compound	space group	functional	adsorption energy of whole N2 in RPBE [eV]
trigonal GaCo3Sc2(10-12) slab	P-3m1	RPBE	-1.06